Ta₃Sb (Pm-3n, No. 223) by r2SCAN -> logarithmic mean energy of the phonons that couple in r2SCAN 14.4 meV, London penetration depth without defects in r2SCAN 90 nm, coherence length without defects in r2SCAN 3041 nm, product of λ and the phonons' mean square energy in r2SCAN 97 meV²
Be₃AlTi₄N₇ (P3m1, No. 156) by r2SCAN -> logarithmic mean energy of the phonons that couple in r2SCAN 33.2 meV, London penetration depth without defects in r2SCAN 63 nm, coherence length without defects in r2SCAN 58 nm, spread of the superconducting gap over the Fermi surface in r2SCAN 33 %, product of λ and the phonons' mean square energy in r2SCAN 1068 meV²